| Compound | Symmetry | System | Functional | Remark | Result | experimental value |
|---|---|---|---|---|---|---|
| GaAs0.5625P0.4375/In0.3125Al0.375Ga0.3125As interface, strained to GaAs (110) | - | - | HSE06+SOC | - | ΔEc (In0.3125Al0.375Ga0.3125As relative to GaAs0.5625P0.4375) -0.012 eV; ΔEv (GaAs0.5625P0.4375 relative to In0.3125Al0.375Ga0.3125As) -0.111 eV; theoretical bandgap of GaAs0.5625P0.4375 1.591 eV; theoretical bandgap of In0.3125Al0.375Ga0.3125As 1.469 eV | - |
| Al6(BO3)5F3 | P63/m | (0001) surface, ending in BO3 over 3 Al, from the bulk band edges | r2SCAN meta-GGA | - | valence band maximum below the vacuum level 8.37 eV | - |
| GeInTe2 | R-3m | - | r2SCAN+rVV10 | - | electronic density of states N(EF) with SO coupling 0.38 per eV per atom | - |
| F-43m GaP(100) on F-43m AlP(100), fit 2 | - | - | r2SCAN+rVV10 with HSE06 band edges | this method missed its lab check | ΔEc (GaP relative to AlP) 0.62 eV | - |
| Ga2LaPdRh | P4/nmm | (100)-oriented surface, t_film = 8.7 Å | r2SCAN meta-GGA | - | theoretical band gap Eg 0.00 eV | - |
| GeNY3 | Pm-3m | - | N12 | - | volume per atom 20.1 A^3/atom | - |
| half-Heusler BiLuPd | F-43m | (210)-oriented surface | r2SCAN+rVV10 | - | E_surf 1.39 J m⁻² | - |
| O8SiSn6 | F-43m | - | MACE-MPA-0 (machine-learned potential) | without LO-TO splitting | ω_max(Γ) 763 cm^-1 | - |
| Bi6MgO15P2 | C2 | - | r2SCAN meta-GGA | - | shear modulus 28.3 GPa; elastic modulus (E) 72.3 GPa; Poisson's ratio σ 0.28; mass density 7.58 g/cm^3; bulk modulus of elasticity 52.8 GPa; universal anisotropy index (5G_V/GR + KV/KR − 6) 1.1 | - |
| Ga2Ir2La | P4/nmm | - | r2SCAN meta-GGA | - | ħω_p 3.80 eV; rms band velocity at the Fermi level 5.08 ×10⁵ m/s; ρ·λ 17.9 ×10⁻¹⁶ Ω m²; lowest plasma frequency ωp 3.00 eV; highest plasma frequency ωp in any direction 4.15 eV; ρ0λ along the best axis 15.0 ×10⁻¹⁶ Ω m² | - |
| AgCuO3Sb | Pc | - | r2SCAN meta-GGA | doubtful | harmonic mean of the directional hole effective masses 3.833 m_0 | - |
| Ga2Ir | P-62m | - | SevenNet-l3i5 (machine-learned potential) | - | B0 157 GPa | - |
| IrPd2Pt6 | C2/m | - | r2SCAN meta-GGA | - | theoretical energy gap including spin-orbit interaction 0.00 eV | - |
| Y5Co2O12 | P1 | - | r2SCAN+U | - | phonon cutoff frequency 701 cm^-1; frequency of the uppermost LO branch as q → 0 669 cm^-1; average phonon wavenumber 361 cm^-1; Debye temp. (from avg. phonon frequency) 693 K; max. phononic bandgap width 0 cm^-1; zero-point energy 67.2 meV atom⁻¹ | - |
| Mn6PtRh5 | Cmmm | - | r2SCAN meta-GGA | - | theoretical energy gap including spin-orbit interaction 0.00 eV | - |
| PbRb2STe | P2_1/m | - | HSE06 hybrid DFT | - | theoretical minimum vertical gap between the valence and conduction bands 1.94 eV; theoretical energy gap including spin-orbit interaction 1.46 eV; theoretical Eg^dir (with SOC) 1.69 eV | - |
| HfNbSe3Te | P3m1 | - | r2SCAN+rVV10 | - | heat of formation -1.12 eV atom⁻¹ | - |
| Bi2Pd3Sb2 | C2/m | - | r2SCAN meta-GGA | - | heat of formation -0.27 eV atom⁻¹ | - |
| epsilon-FeHO2 | Pmn2_1 | at 300 kelvin | r2SCAN+U | - | phonon thermal conductivity along the a axis 17 W/mK; lattice thermal conductivity along the b axis 10 W/mK; κL,c 12 W/mK | FeHO2 (goethite, Pnma): thermal conductivity = 2.91 W/(m K) (polycrystal, 298 K) |
| NOZr6 | R32 | neutral point defect V_{O}, μ_O at the O-rich limit | r2SCAN meta-GGA | - | E_f (unrelaxed) 6.31 eV; change in net magnetic moment 0.0 μ_B | - |
| Br3Cu | P-1 | - | r2SCAN+rVV10 | - | 3d orbital population per Cu atom (occupied states) 9.5; barycentre of the filled part of the Cu 3d band referenced to the Fermi energy -2.70 eV; 4p orbital population per Br atom (occupied states) 5.3; barycentre of the filled part of the Br 4p band referenced to the Fermi energy -2.53 eV | - |
| HfGeTe3 | Pnma | (101) surface | r2SCAN meta-GGA | - | E_surf 0.07 J m⁻² | - |
| O9P3V | Cc | - | r2SCAN+U | - | shear modulus 45.8 GPa; elastic modulus (E) 109 GPa; Poisson's ratio σ 0.19; mass density 2.95 g/cm^3; bulk modulus of elasticity 56.6 GPa; universal anisotropy index (5G_V/GR + KV/KR − 6) 0.25 | - |
| ZnScAlO4 | Imma | - | r2SCAN meta-GGA | - | VB1–VB2 splitting 0.00 eV | - |